Simulation summary

Cu<sub>2</sub>ZnGeTe<sub>4</sub> (#40)
functional: SCAN+rVV10
remark: doubtful: it includes the strain energy of another functional's geometry
total-energy difference E − E(ordered I-4): 51.55 meV/atom